DFT results

Formula & Symmetry & Case & Functional & Result \\
\hline
ordered ZnS$_{0.625}$Se$_{0.25}$Te$_{0.125}$ & P3m1 & - & DFT-PBEsol & median of the energy distribution of optical transitions 5.499 eV \\
HfSn2PtS8 & P3m1 & +1.2% biaxial strain in the (0001) plane & r²SCAN+rVV10 & median of the energy distribution of optical transitions 4.683 eV; E$_{strain}$ 3.430 meV/atom; average in-plane stress (σ$_{xx}$ + σ$_{yy}$)/2 (tensile > 0) 2.118 GPa \\
β-AgGaO$_2$ & - & +1% biaxial strain in the (100) plane & DFT-PBEsol & median of the energy distribution of optical transitions 4.088 eV; E$_{strain}$ 1.226 meV/atom; average in-plane stress (σ$_{xx}$ + σ$_{yy}$)/2 (tensile > 0) 1.571 GPa \\
SbSeBr & P3m1 & - & OFR2 & median of the energy distribution of optical transitions 3.502 eV \\
Cu2BiScSe4 & Amm2 & - & DFT-PBEsol & median of the energy distribution of optical transitions 2.569 eV \\